{"formula": "V6O11", "sg": "P-1", "xc": "HSE06 hybrid DFT", "largest unsigned sphere-projected magnetic moment among vanadium sites [μ_B]": 1.45}
{"formula": "CuNb2O6", "sg": "C2/m", "xc": "HSE06 hybrid DFT", "largest unsigned sphere-projected magnetic moment among copper sites [μ_B]": 0.76}